Calculated properties

At the r2SCAN meta-GGA level, Sc2O (R-3m) shows a ρ of 3.77 g/cm³, a crystal binding energy relative to isolated atoms of 5.68 eV per atom and a total density of states (TDOS) at EF of 0.793 per eV per atom.

At the r2SCAN+rVV10 level, KNaCaCl4 (Imma) shows a magnetization M of 0.00 μB/atom.

According to SevenNet-0 (machine-learned potential), AlCuPt (P3m1, trigonal) has a min. optical phonon freq. at Γ (imag. as negative) of 72.79 cm⁻¹.

According to r2SCAN meta-GGA, TiVO4 (Cm) has a V/N of 11.6 A^3/atom.

According to r2SCAN meta-GGA, CuBaAs (P6₃/mmc, hexagonal) has a density-of-states ratio g(EF)/⟨g(E)⟩ (average taken on the emptier side) of 0.15 and an average density of states on the emptier side of 0.41 per eV per atom.

At the r2SCAN meta-GGA level, VC₂ (P6/mmm, hexagonal) (in the unit cell of VB₂) shows a magnetization M of 0.21 μB/atom.

At the DFT (PBEsol) level, K2SiF6 (P-3m1) shows a formation enthalpy of -3.18 eV per atom. Experiment gives K2SiF6 (Fm-3m) a formation enthalpy of -2956 kJ/mol (298 K).

According to r2SCAN meta-GGA, Li₂N₃Cl (C2/m, monoclinic) has a magnetization M of 0.00 μB/atom.